First-principles data

Task: estimate the DFT (LDA) result for trigonal Ag3In (P-3m1).
Answer: volume of the conventional unit cell 70.86 Å³ and number of atoms in the cell 4

Task: estimate the DFT (LDA) result for hexagonal AsAuMg (P63/mmc).
Answer: volume of the unit cell 114.5 Å³ and number of formula units Z 2

Q: What does DFT-r2SCAN give for HfZr2Ru3 (P-3m1)?
A: The unit cell volume (Z = 2) is 205.8 Å³.

Task: estimate the DFT-r2SCAN result for monoclinic GeSc2Sn (P21/m).
Answer: cell volume 171.3 Å³, number of formula units Z 2 and volume per atom 21.41 Å³

Q: What does DFT-PBEsol give for rhombohedral Ge5Pb3 (R3m)?
A: The unit cell volume (hexagonal axes, 24 atoms) is 668.3 Å³ and the volume per atom is 27.85 Å³.

Task: estimate the DFT-PBEsol result for In3Ga3As4Sb2 (P3m1).
Answer: unit-cell volume 329.1 Å³ and number of formula units Z 1

Q: What does DFT-PBE give for cubic AsH3Mg3 (Pm-3m)?
A: The unit-cell volume (Z = 1) is 120.3 Å³ and the volume per atom is 17.19 Å³.

Q: What does DFT-HSE06 give for cubic GaLiMoOs (F-43m)?
A: The unit cell volume is 217.2 Å³, the number of atoms in the cell is 16 and the volume per atom is 13.57 Å³.

Task: estimate the rev-vdW-DF2 result for hexagonal Se4TaW (P-6m2).
Answer: volume of the unit cell 128.0 Å³, number of atoms in the cell 6 and volume per atom 21.33 Å³

Task: estimate the DFT-PBEsol result for Mn2B (Fddd).
Answer: conventional cell volume (Z = 16) 408.5 Å³ and volume per atom 8.510 Å³

Task: estimate the DFT-PBE result for Ba3ZrTe5 (P63/mcm).
Answer: volume of the unit cell 626.6 Å³ and number of atoms in the cell 18

Q: What does DFT-r2SCAN give for rhombohedral Ir2Ta3Zr3 (R32)?
A: The volume of the conventional unit cell (hexagonal axes, Z = 3) is 438.6 Å³ and the volume per atom is 18.27 Å³.

Q: What does GFN1-xTB (tight binding) give for monoclinic Al4As2PSb (Pm)?
A: The cell volume V (8 atoms) is 178.8 Å³.

Q: What does r²SCAN+rVV10 give for CrThS3 (Pnma)?
A: The unit-cell volume is 410.0 Å³ and the number of atoms in the cell is 20.

Task: estimate the optB88-vdW result for RbNa2TaSe4 (I-42m).
Answer: volume of the unit cell 508.6 Å³, number of formula units Z 2 and volume per atom 31.79 Å³

Q: What does DFT-r2SCAN give for tetragonal AlBCu2S4 (I-4)?
A: The volume of the conventional unit cell is 258.4 Å³ and the number of formula units Z is 2.

Q: What does DFT-r2SCAN give for monoclinic CaGa3NiY (Cm)?
A: The volume of the conventional unit cell is 232.4 Å³, the number of formula units Z is 2 and the volume per atom is 19.37 Å³.

Task: estimate the r²SCAN+rVV10 result for trigonal S4SnTi (P-3m1).
Answer: volume of the unit cell 127.7 Å³ and number of atoms in the cell 6

Q: What does r²SCAN+U+rVV10 give for monoclinic CuLiO2 (C2/m)?
A: The volume of the unit cell (24 atoms) is 227.0 Å³ and the volume per atom is 9.460 Å³.

Task: estimate the PET-OMat-S (machine-learned potential) result for Bi2OSe2 (Cmc21).
Answer: volume of the conventional unit cell (20 atoms) 511.1 Å³ and volume per atom 25.56 Å³

Task: estimate the DFT-r2SCAN result for Pd3Zn (Pm-3m).
Answer: volume of the unit cell (Z = 1) 58.05 Å³

Task: estimate the DFT-r2SCAN result for Rb2CdSe2O6 (R-3m).
Answer: conventional cell volume (hexagonal axes) 568.5 Å³ and number of atoms in the cell 33

Q: What does DFT-PBEsol give for cubic Al2Sn (Fm-3m)?
A: The cell volume (Z = 4) is 289.1 Å³.

Task: estimate the DFT-r2SCAN result for rhombohedral NdRbS2 (R-3m).
Answer: volume of the unit cell (hexagonal axes) 351.9 Å³ and number of atoms in the cell 12

Q: What does DFT-r2SCAN give for tetragonal Al2Si (P4/mmm)?
A: The unit cell volume is 53.76 Å³ and the number of atoms in the cell is 3.

Task: estimate the r²SCANh result for K2CdTiSe4 (I-42m).
Answer: unit cell volume (16 atoms) 444.0 Å³ and volume per atom 27.75 Å³

Q: What does DFT-r2SCAN give for orthorhombic C3Mo4N3Ta2 (Amm2)?
A: The unit-cell volume (Z = 2) is 250.6 Å³.

Q: What does MACE-MPA-0 (machine-learned potential) give for monoclinic AsKMgO4 (C2)?
A: The unit-cell volume (14 atoms) is 255.9 Å³ and the volume per atom is 18.28 Å³.

Q: What does DFT-PBEsol give for cubic Ag2LaMg (Fm-3m)?
A: The volume of the unit cell (Z = 4) is 363.4 Å³.

Task: estimate the SevenNet-0 (machine-learned potential) result for hexagonal N3NbTa2 (P-62m).
Answer: volume of the unit cell (6 atoms) 69.42 Å³ and volume per atom 11.57 Å³

Q: What does DFT-r2SCAN give for Ni2ScSbO6 (R3)?
A: The cell volume V (hexagonal axes) is 324.0 Å³ and the number of atoms in the cell is 30.

Q: What does rev-vdW-DF2 give for 2H-WS2 (P63/mmc)?
A: The unit-cell volume is 108.2 Å³ and the number of atoms in the cell is 6.